r²SCAN + SOC run on Sn2P2S6 (Pc), electrons finished: 300 K Seebeck coefficient when doped to 1e+18 carriers per cubic centimeter = -542 μV K⁻¹, 300 K Seebeck coefficient when doped to 1e+19 carriers per cubic centimeter = -345 μV K⁻¹, 300 K Seebeck coefficient when doped to 1e+20 carriers per cubic centimeter = -154 μV K⁻¹, 300 K Seebeck coefficient when doped to 1e+21 carriers per cubic centimeter = -33 μV K⁻¹
HSE06 + SOC run on Ca5 Ge3 (I4/mcm, No. 140), negative charge carriers (e⁻) finished: 300 K Seebeck coefficient when doped to 1e+18 carriers per cubic centimeter = 0 μV K⁻¹, 300 K Seebeck coefficient when doped to 1e+19 carriers per cubic centimeter = -3 μV K⁻¹, 300 K Seebeck coefficient when doped to 1e+20 carriers per cubic centimeter = -26 μV K⁻¹, 300 K Seebeck coefficient when doped to 1e+21 carriers per cubic centimeter = -22 μV K⁻¹